- Be7C2N2 (space group P-4m2, no. 115): r²SCAN unit cell volume (44 atoms) 297.0 Å³
- LuHSe (space group P-6m2, no. 187): r²SCAN unit cell volume 140.8 Å³, number of formula units Z 3
- Zr4CN3 (space group P2/m, no. 10): WC conventional cell volume (Z = 1) 97.27 Å³
- V3TeI4Br3 (space group P1, no. 1): r2SCAN+U+rVV10 volume of the unit cell (Z = 1) 339.9 Å³